Crystal  Symmetry  Functional  net magnetization [μ_B/atom]
Rb2GeBr6  Fm-3m, No. 225  DFT (r2SCAN)  0.0
iridium boride (IrB)  P-6m2, No. 187  DFT (r2SCAN)  0.0
Ba2GeP4  I-42d, No. 122  DFT (r2SCAN)  0.0
intermetallic NaCaCd2  Fm-3m, No. 225  DFT-PBE  0.0
Z-phase CrTaN  P4/nmm, No. 129  DFT (r2SCAN)  0.0
vacancy-ordered double perovskite Rb2HfBr6  Fm-3m  r²SCAN+rVV10  0.0
thallium gold selenide (TlAuSe)  Cmcm, No. 63  DFT-PBEsol  0.0
RbK2P  Fm-3m  r²SCAN+rVV10  0.0
NaCrBrCl2  Cc  r²SCAN+rVV10  0.8
NaBO2  P21  r²SCAN+rVV10  0.0
titanium aluminum silicide (TiAl2Si)  I-4m2, No. 119  DFT (r2SCAN)  0.0
Ge2TeI2  P-3m1  r²SCAN+D4  0.0
sodium scandium fluoride (Na2ScF5)  Cmcm, No. 63  DFT (r2SCAN)  0.0
barium silver oxide (BaAg7O8)  Pm-3, No. 200  DFT (r2SCAN)  0.0
potassium sodium yttrium selenide (KNaY2Se4)  R-3m, No. 166  r²SCAN+rVV10  0.0
NaTl-type NaIn  -  DFT (r2SCAN)  0.0